KBaCoH6 in F-43m by DFT (r2SCAN) => VB1–VB2 splitting 0.00 eV
Cs4Th2(P2S6)3 in P-1 by r2SCAN+rVV10 => electron effective mass along a direction 9° from [001] 3.1 m0, effective electron mass at 22° to the b* axis 6.8 m0, effective mass of conduction electrons along a direction inclined 3° to the reciprocal lattice vector a* 40 m0
Ag3InF8 in P1 by DFT (r2SCAN) => ratio of bulk modulus to shear modulus 3.60, compressional wave velocity 3.07 km s⁻¹, vt 1.38 km s⁻¹, mean sound speed 1.56 km s⁻¹, T_Debye 180 K, κph,min 0.49 W m⁻¹ K⁻¹
AgMgInSe3 in Cm by r2SCAN+rVV10 => calculated electronic band gap 0.7 eV
LaCo2Al9 in P6/mmm by DFT (r2SCAN) => bare Drude plasma energy 2.12 eV, energy of the lowest-lying plasmon 15.07 eV, quasi-static Q_LSPR (−ε1/ε2) at 633 nm 0.07, solar energy absorption of an opaque layer 41 %, VLT (10 nm film) 19 %, spectral width of the hyperbolic regime 0.00 eV
BaPt3GeP in Cmcm by DFT (r2SCAN) => atomic volume 22 Å³/atom
Ag2MgMnCl6 in R3 by r2SCAN+U => valence-band hole effective mass within the ab plane 3.9 m0, hole mass parallel to the c-axis 7.3 m0
CaCuZn in Pnma by DFT (r2SCAN) => elastic stiffness C11 82.4 GPa, elastic stiffness C12 41.3 GPa, elastic stiffness C13 35.9 GPa, elastic stiffness C22 85.1 GPa, elastic stiffness C23 59.8 GPa, elastic stiffness C33 75.0 GPa
ZrNbMn2 in P4/mmm by DFT (r2SCAN) => Zr 4d partial density of states at the Fermi level per eV per Zr atom 0.92, Nb 4d partial density of states at the Fermi level per eV per Nb atom 0.78, Mn 3d partial density of states at the Fermi level per eV per Mn atom 0.63
2H-MoS2 in P63/mmc, carbon-on-sulfur substitution complexed with a titanium-on-molybdenum substitution by hybrid DFT (HSE06) => total magnetisation (charge state 0) 0 Bohr magnetons, total magnetisation (charge state -1) 1 Bohr magnetons, total magnetisation (charge state -2) 0 Bohr magnetons
MgZn2S3 in Imm2, aluminum-on-magnesium substitution, Δμ at the growth limit of lowest defect ΔHf by r2SCAN with HSE06 band edges => defect formation enthalpy with the Fermi energy at midgap -0.46 eV
La2Mg3Zn2 in C2/m by DFT (r2SCAN) => imaginary part of the dielectric constant due to interband transitions at 0.5 eV 65, imaginary part of the dielectric constant due to interband transitions at 0.75 eV 50, imaginary part of the dielectric constant due to interband transitions at 1 eV 47, imaginary part of the dielectric constant due to interband transitions at 1.25 eV 34, imaginary part of the dielectric constant due to interband transitions at 1.5 eV 29, imaginary part of the dielectric constant due to interband transitions at 2 eV 23